Calculated properties

Q: What does r²SCAN+rVV10 with HSE06 band edges give for an orthorhombic TiSi(110) contact to orthorhombic Ba2ZnBi2(010) (remark: this method failed a lab check: a barrier's change between two metals on one substrate)?
A: The electron barrier is 0.150 eV and the hole barrier is -0.118 eV.

Task: estimate the r²SCAN+rVV10 with HSE06 band edges result for the TiAl(101)–SrF2(111) interface.
Answer: electron barrier 2.86 eV

Task: estimate the r²SCAN+rVV10 with HSE06 band edges result for a tetragonal Nb5Si3(100) contact to cubic CaTe(100) (remark: this method failed a lab check: a barrier's change between two metals on one substrate).
Answer: electron barrier 0.432 eV and hole barrier 1.59 eV

Q: What does r²SCAN+rVV10 with HSE06 band edges give for the Li(110)–ZrO2-terminated BaZrO3(001) interface?
A: The electron barrier is -0.04 eV.

Q: What does r²SCAN+rVV10 with HSE06 band edges give for Cu(111) on Al2O3(0001) (corundum structure)?
A: The electron barrier is 5.11 eV.
Experimentally, Cu on Al2O3 (amorphous) has a Schottky barrier for electrons of 3.6 eV (ALD film on (100) Si, not crystallized, internal photoemission).

Q: What does r²SCAN+rVV10 with HSE06 band edges give for P63/mmc Pt2B(10-10) on Fd-3m ZnGa2O4(111) (remark: this method failed a lab check: a barrier's change between two metals on one substrate)?
A: The electron barrier is 1.04 eV and the hole barrier is 3.38 eV.

Task: estimate the r²SCAN+rVV10 with HSE06 band edges result for a cubic BaMoO3(100) contact to cubic ZnGa2O4(100) (remark: this method failed a lab check: a barrier's change between two metals on one substrate).
Answer: electron barrier 1.12 eV and hole barrier 3.30 eV

Task: estimate the r²SCAN with hybrid band edges result for amorphous Ti0.8Zr0.2O2 on GaN (remark: a learned potential made the glass; this method failed a lab check: barrier for electrons).
Answer: electron barrier 0.762 eV

Task: estimate the r²SCAN+rVV10 with HSE06 band edges result for the Rh(001)–WO3(−101) interface.
Answer: electron barrier 0.07 eV

Q: What does r²SCAN with hybrid band edges give for Zr0.9Be0.1O1.9 on top of 4H-SiC (remark: a learned potential made the glass; this method failed a lab check: barrier for electrons)?
A: The electron barrier is 0.379 eV.

Q: What does r²SCAN+rVV10 with HSE06 band edges give for P-6m2 MoP(10-10) on R-3 BaSnF6(10-10) (remark: this method failed a lab check: a barrier's change between two metals on one substrate)?
A: The electron barrier is 2.04 eV and the hole barrier is 5.71 eV.

Q: What does r²SCAN with HSE06 band edges give for Co on Ga2AsSb(110) (remark: this method failed a lab check: a barrier's change between two contacts on one III–V crystal; this method failed a lab check: a barrier's change between two nitrides or other such compounds on Si or Ge)?
A: The electron barrier is 0.13 eV and the hole barrier is 0.28 eV.